Calculated properties

With a thermal average over PBEsol's bands (fitted to HSE06's), we obtain for β-GaSe (P63/mmc) (carriers: electrons) a conduction-band conductivity mass m*_σ based on HSE06 band energies of 0.268 mₑ.

With a thermal average over PBEsol's bands (fitted to HSE06's, with spin-orbit coupling), we obtain for rock-salt TlCl (Fm-3m) (carriers: electrons) a conduction-band conductivity mass m*_σ based on HSE06 band energies of 0.360 mₑ.